First-principles data

Within DFT-PBE, D022 VNi$_{3}$ is found to have a cell volume V (Z = 2) of 89.84 Å³ and a volume per atom of 11.23 Å³. Within DFT (r2SCAN), ScZn4Al (space group C2/m) is found to have a cell volume V (12 atoms) of 190.0 Å³. Within PET-OMAD-S (machine-learned potential), Al$_{3}$P$_{2}$N (space group Cmc2$_{1}$, No. 36) is found to have a cell volume V of 391.3 Å³ and a number of formula units Z of 4. Within DFT-PBEsol, zinc-blende SiGe is found to have a cell volume V of 169.9 Å³ and a number of formula units Z of 4. OsB2 (space group P63/mmc) was studied in DFT (r2SCAN), where its cell volume V equals 54.18 Å³ and its number of atoms in the cell equals 6. HoSH (space group P$\bar{6}$m2, No. 187) was studied in DFT-PBEsol, where its cell volume V equals 42.74 Å³ and its number of atoms in the cell equals 3. YPd$_{2}$Si (space group P6$_{3}$/mmc, No. 194) was studied in PET-MAD-S 1.6 (machine-learned potential), where its cell volume V equals 143.7 Å³, its number of atoms in the cell equals 8 and its volume per atom equals 17.97 Å³. L12 LaTl$_{3}$ was studied in PBE+D3, where its cell volume V (4 atoms) equals 112.3 Å³. Within DFT (r2SCAN), Sn2Si4C3Ge3 (space group Pmm2) is found to have a cell volume V of 206.8 Å³ and a number of atoms in the cell of 12. Within DFT (r2SCAN), Ni$_{5}$AlB$_{2}$ (space group Immm, No. 71) is found to have a cell volume V of 159.4 Å³ and a number of formula units Z of 2. Within DFT (r2SCAN), Ca4AsCl5 (space group Cmmm) is found to have a cell volume V of 554.2 Å³ and a number of atoms in the cell of 20. LaZnSi (space group Imma) was studied in MACE-MPA-0 (machine-learned potential), where its cell volume V equals 271.3 Å³ and its number of atoms in the cell equals 12. Within PET-OMat-S (machine-learned potential), NaLi2As (space group R3m) is found to have a cell volume V (hexagonal axes) of 255.1 Å³ and a number of formula units Z of 3. Within r2SCAN+rVV10, Cu4ZnGa2GeS8 (space group P-42m) is found to have a cell volume V (Z = 1) of 293.1 Å³. BaRhCu$_{2}$ (space group R3m, No. 160) was studied in PET-MAD-S 1.6 (machine-learned potential), where its cell volume V (hexagonal axes) equals 258.5 Å³, its number of atoms in the cell equals 12 and its volume per atom equals 21.54 Å³. NaTiSe$_{2}$ (space group I$\bar{4}$m2, No. 119) was studied in DFT (r2SCAN), where its cell volume V equals 197.0 Å³ and its number of atoms in the cell equals 8.